- Cr₄ZnSiC₂ [P6̄m2]: DFT-PBEsol unit cell volume 84.07 Å³, number of atoms in the cell 8, volume per atom 10.51 Å³
- SrO₂ [Cmcm]: DFT-PBEsol unit cell volume (12 atoms) 205.6 Å³, volume per atom 17.13 Å³